α-cristobalite silica in P41212 / r²SCAN (remark: signs depend on the cell's orientation) / d14 0.1 pC/N
rutile TiO2 in P42/mnm, interstitial Zn / HSE06 (remark: further charges may be stable) / (2+/+) charge transition level above the VBM 3.22 eV / (2+/+) charge transition level below the CBM 0.18 eV
KCu2Cl4 in Fddd / r2SCAN+U+rVV10 / Vzz at the K nucleus -1.99 ×10²¹ V/m² / quadrupole asymmetry parameter for potassium 0.59 / magnitude of the K quadrupole coupling constant 2.91 MHz / position of the highest-frequency peak in the potassium NQR spectrum 1.54 MHz / Vzz at the Cu nucleus -0.47 ×10²¹ V/m² / quadrupole asymmetry parameter for copper 0.46
Cs2AuTaS4 in Fddd / r2SCAN+rVV10 shifted to the HSE06 gap / direct absorption onset at α = 1 μm⁻¹ 3.38 eV / calculated blueshift of the absorption onset from the bandgap 0.21 eV / direct absorption onset at α = 10 μm⁻¹ 3.65 eV / direct contribution to the absorption coefficient at 589 nm 0.00 per μm / η_max of an ideal 0.5 μm thick solar cell (direct transitions only) 1.7 %
HfMo2 in Fd-3m / PBEsol+SOC / room-temperature resistivity 12 micro-ohm cm
rock-salt LaP in Fm-3m / PBE+D3 / a 5.987 Å [measured: a = 6.02 Å (cubic)]
melt-quenched amorphous Al–Si–B–O–N (20.5 at.% Al, 13.8 at.% Si, 7.5 at.% B, 35.5 at.% O and 22.7 at.% N) / r2SCAN+rVV10 (remark: a learned potential made the glass) / optical dielectric constant 3.14 / static dielectric constant (electronic + ionic) 7.85
Ag6MoBr12 in R-3 / HSE06 / calculated energy gap for one spin direction 1.60 eV